* Ca₃Ru₂O₇ (bilayer calcium ruthenate) (No. 13), (001) surface plane, terminated by O (out of CaO), with Ca (out of CaO), O, RuO, CaO, RuO, O, CaO, CaO and O beneath: DFT (r2SCAN) Ru magnetic moment (topmost sites, within atomic spheres) 1.18 Bohr magnetons
* BiCdIrO6 (P-31c): DFT (r2SCAN) formation enthalpy -0.97 eV atom⁻¹
* Y₂RuAl (No. 123): DFT (r2SCAN) Y-4d N(E_F) per eV per Y atom 0.45, Ru-4d N(E_F) per eV per Ru atom 0.34, Al-3p N(E_F) per eV per Al atom 0.40
* Gd₄Au₂O₉ (No. 60): DFT (r2SCAN) largest local spin moment inside an integration sphere 6.86 Bohr magnetons, relative energy of the lowest-lying non-altermagnetic spin structure (lowest altermagnet taken as zero) -0.5 meV per magnetic atom
* Sr₂MnHfO₆ (No. 12): r2SCAN+U Mn NQCC (absolute value) 0.791 MHz, max. NQR freq. (Mn) 0.223 MHz, EFG tensor eigenvalue V_zz for Hf 1.14 ×10²¹ V/m², EFG asymmetry parameter η at the Hf site 0.45, Hf NQCC (absolute value) 92.6 MHz, max. NQR freq. (Hf) 19.4 MHz
* VW₂Mo₂ (No. 12): DFT (r2SCAN) C11 423 GPa, C12 194 GPa, C13 209 GPa, C22 436 GPa, C23 199 GPa, C33 432 GPa
* Sc₂Ni₄GaSi₃ (No. 115): DFT (r2SCAN) formation enthalpy -0.75 eV atom⁻¹
* FeAs₄ (No. 20), selenium substituting for arsenic (Se(As)), on the 8c site with fractional coordinates (0.18, 0.19, 0.62): r2SCAN with HSE06 band edges number of singly occupied orbitals in the +1 charge state 0.00, number of singly occupied orbitals in the 0 charge state 1
* C₄H₁₀N₁₀O₈P₂Zn₃ (No. 15): r2SCAN+rVV10 energy above the hull (EAH) 44 meV atom⁻¹, cohesive energy (E_coh) 4.59 eV atom⁻¹, crystal density 2.73 g/cc
* La₂ThS₅ (No. 62): Boltzmann equation in r2SCAN relative coherence contribution to the lattice thermal conductivity at 300 K (BTE, r2SCAN) 10.45 %, max-to-min anisotropy ratio of the phonon thermal conductivity at 300 K from r²SCAN BTE calculations 1.31, smallest eigenvalue of the κ_L tensor at 300 K (r2SCAN-BTE) 2.10 W m⁻¹ K⁻¹, mean relative spectral width of the phonon modes at 300 K from Boltzmann transport theory at the r²SCAN level 2.15 %, average lattice thermal conductivity at 300 K (r2SCAN) 2.41 W m⁻¹ K⁻¹
* DyTiGe (P4/nmm): DFT (r2SCAN) ρλ along the worst axis 61.9 ×10⁻¹⁶ Ω m², transport spin polarization -15 %
* chalcopyrite BeGeAs₂, temperature: 300, mass of: Be, mass: 65.4: Boltzmann equation in r2SCAN, with Be's mass set to 65.4 κ_l,avg (300 K, BTE, r2SCAN, mass of one element modified) 37.30 W m⁻¹ K⁻¹, lattice thermal conductivity along the most conductive direction at 300 K (BTE, r2SCAN, atomic mass of one element changed) 37.43 W m⁻¹ K⁻¹, κ_lat along the lowest-conductivity axis (T = 300 K, BTE, r²SCAN, mass of one atomic species changed) 37.05 W m⁻¹ K⁻¹, κ_L,max/κ_L,min at 300 K (r²SCAN, BTE, mass of one element modified) 1.01, isotopically pure average lattice thermal conductivity at 300 K (r2SCAN, BTE, one element's mass changed) 38.29 W m⁻¹ K⁻¹, mean phonon Γ/ω at 300 K (r2SCAN BTE, atomic mass of one species altered) 0.35 %
* Ni4Ta2O9 (P-3c1): r2SCAN+U nearest-neighbour Ta–O distance 1.90 Å, nearest-neighbour Ni–O distance 2.03 Å
* Ti₃Nb₂Ga₂ (No. 166): DFT (r2SCAN) unscreened intraband plasma energy 2.86 eV, smallest principal Drude plasma energy ħω_p 2.65 eV, lowest bulk plasmon energy 17.85 eV, solar energy absorption of an opaque layer 42 %, visible transmittance T_vis at a film thickness of 10 nm 18 %, bandwidth of hyperbolic dispersion 0.00 eV
* T2-MgAl₂C₂: derived from r2SCAN and from AFQMC on cohesion (with the RPA's size correction) AFQMC cohesive energy density 0.4348 eV/Å³
* a-LuO (atomic ratio Lu:O = 40:60): r2SCAN+rVV10 (remark: a learned potential made the glass) high-frequency dielectric constant ε_∞ 3.94, zero-frequency dielectric constant 16.0